H2 O6 P2 Rb1 V1 (space group Cmc21) was studied in r2SCAN+U, where its heat capacity Cv at 50 K equals 40 J/(mol K), its heat capacity Cv at 100 K equals 86 J/(mol K), its heat capacity Cv at 200 K equals 145 J/(mol K), its heat capacity Cv at 298 K equals 181 J/(mol K), its heat capacity Cv at 600 K equals 242 J/(mol K) and its heat capacity Cv at 1000 K equals 271 J/(mol K).
Within r2SCAN+U+rVV10, FeBAs2O6 (space group C2/c) is found to have a heat capacity Cv at 50 K of 30 J/(mol K), a heat capacity Cv at 100 K of 70 J/(mol K), a heat capacity Cv at 200 K of 132 J/(mol K), a heat capacity Cv at 298 K of 172 J/(mol K), a heat capacity Cv at 600 K of 222 J/(mol K) and a heat capacity Cv at 1000 K of 239 J/(mol K).
Bi1 Cu3 Se4 (space group Pmn21) was studied in r2SCAN meta-GGA, where its heat capacity Cv at 50 K equals 84.0 J/(mol K), its heat capacity Cv at 100 K equals 147.2 J/(mol K), its heat capacity Cv at 200 K equals 183.2 J/(mol K), its heat capacity Cv at 298 K equals 192.0 J/(mol K), its heat capacity Cv at 600 K equals 197.6 J/(mol K) and its heat capacity Cv at 1000 K equals 199.2 J/(mol K).
Within r2SCAN+rVV10, MnC12N4H8Se2Cl2 (space group P-1) is found to have a heat capacity Cv at 50 K of 84 J/(mol K), a heat capacity Cv at 100 K of 157 J/(mol K), a heat capacity Cv at 200 K of 252 J/(mol K), a heat capacity Cv at 298 K of 331 J/(mol K), a heat capacity Cv at 600 K of 499 J/(mol K) and a heat capacity Cv at 1000 K of 600 J/(mol K).
In1 S3 Si1 (space group C2/m) was studied in r2SCAN+rVV10, where its heat capacity Cv at 50 K equals 27.5 J/(mol K), its heat capacity Cv at 100 K equals 59.0 J/(mol K), its heat capacity Cv at 200 K equals 93.5 J/(mol K), its heat capacity Cv at 298 K equals 108.0 J/(mol K), its heat capacity Cv at 600 K equals 120.0 J/(mol K) and its heat capacity Cv at 1000 K equals 123.0 J/(mol K).
plutonium hexaboride (PuB6) (space group Pm-3m) was studied in r2SCAN meta-GGA, where its heat capacity Cv at 50 K equals 18.9 J/(mol K), its heat capacity Cv at 100 K equals 31.5 J/(mol K), its heat capacity Cv at 200 K equals 63.7 J/(mol K), its heat capacity Cv at 298 K equals 93.8 J/(mol K), its heat capacity Cv at 600 K equals 142.1 J/(mol K) and its heat capacity Cv at 1000 K equals 161.0 J/(mol K).
Bi2 O9 Si3 (space group P63/m) was studied in r2SCAN meta-GGA, where its heat capacity Cv at 50 K equals 49 J/(mol K), its heat capacity Cv at 100 K equals 106 J/(mol K), its heat capacity Cv at 200 K equals 186 J/(mol K), its heat capacity Cv at 298 K equals 235 J/(mol K), its heat capacity Cv at 600 K equals 307 J/(mol K) and its heat capacity Cv at 1000 K equals 332 J/(mol K).
Within r2SCAN meta-GGA, Ba1 O8 Pt1 V2 (space group P-3) is found to have a heat capacity Cv at 50 K of 47 J/(mol K), a heat capacity Cv at 100 K of 102 J/(mol K), a heat capacity Cv at 200 K of 176 J/(mol K), a heat capacity Cv at 298 K of 218 J/(mol K), a heat capacity Cv at 600 K of 270 J/(mol K) and a heat capacity Cv at 1000 K of 288 J/(mol K).
Within r2SCAN meta-GGA, MnCrVSe4 (space group Cm) is found to have a heat capacity Cv at 50 K of 51.1 J/(mol K), a heat capacity Cv at 100 K of 114.8 J/(mol K), a heat capacity Cv at 200 K of 155.4 J/(mol K), a heat capacity Cv at 298 K of 165.2 J/(mol K), a heat capacity Cv at 600 K of 172.2 J/(mol K) and a heat capacity Cv at 1000 K of 173.6 J/(mol K).
B1 Pd2 (space group Pnnm) was studied in r2SCAN meta-GGA, where its heat capacity Cv at 50 K equals 19.2 J/(mol K), its heat capacity Cv at 100 K equals 38.1 J/(mol K), its heat capacity Cv at 200 K equals 54.6 J/(mol K), its heat capacity Cv at 298 K equals 63.0 J/(mol K), its heat capacity Cv at 600 K equals 71.4 J/(mol K) and its heat capacity Cv at 1000 K equals 73.5 J/(mol K).
Mn1 Te3 Zr1 (space group P21/m) was studied in r2SCAN+rVV10, where its heat capacity Cv at 50 K equals 53.5 J/(mol K), its heat capacity Cv at 100 K equals 96.0 J/(mol K), its heat capacity Cv at 200 K equals 116.5 J/(mol K), its heat capacity Cv at 298 K equals 121.0 J/(mol K), its heat capacity Cv at 600 K equals 123.5 J/(mol K) and its heat capacity Cv at 1000 K equals 124.5 J/(mol K).
manganese distannide (MnSn2) (space group I4/mcm) was studied in r2SCAN meta-GGA, where its heat capacity Cv at 50 K equals 34.8 J/(mol K), its heat capacity Cv at 100 K equals 58.5 J/(mol K), its heat capacity Cv at 200 K equals 69.9 J/(mol K), its heat capacity Cv at 298 K equals 72.6 J/(mol K), its heat capacity Cv at 600 K equals 74.4 J/(mol K) and its heat capacity Cv at 1000 K equals 74.7 J/(mol K).
Ca1 S6 Sr5 (space group C2/m) was studied in r2SCAN+rVV10, where its heat capacity Cv at 50 K equals 77 J/(mol K), its heat capacity Cv at 100 K equals 187 J/(mol K), its heat capacity Cv at 200 K equals 263 J/(mol K), its heat capacity Cv at 298 K equals 282 J/(mol K), its heat capacity Cv at 600 K equals 295 J/(mol K) and its heat capacity Cv at 1000 K equals 298 J/(mol K).
Ca5 Ge3 O11 (space group P-1) was studied in r2SCAN meta-GGA, where its heat capacity Cv at 50 K equals 55 J/(mol K), its heat capacity Cv at 100 K equals 160 J/(mol K), its heat capacity Cv at 200 K equals 296 J/(mol K), its heat capacity Cv at 298 K equals 365 J/(mol K), its heat capacity Cv at 600 K equals 439 J/(mol K) and its heat capacity Cv at 1000 K equals 460 J/(mol K).
Within r2SCAN+U, nickel orthoborate kotoite (Ni3(BO3)2) is found to have a heat capacity Cv at 50 K of 14 J/(mol K), a heat capacity Cv at 100 K of 60 J/(mol K), a heat capacity Cv at 200 K of 135 J/(mol K), a heat capacity Cv at 298 K of 178 J/(mol K), a heat capacity Cv at 600 K of 235 J/(mol K) and a heat capacity Cv at 1000 K of 258 J/(mol K).
U3O8(OH)2 (space group P-1) was studied in r2SCAN meta-GGA, where its heat capacity Cv at 50 K equals 57 J/(mol K), its heat capacity Cv at 100 K equals 134 J/(mol K), its heat capacity Cv at 200 K equals 225 J/(mol K), its heat capacity Cv at 298 K equals 273 J/(mol K), its heat capacity Cv at 600 K equals 328 J/(mol K) and its heat capacity Cv at 1000 K equals 350 J/(mol K).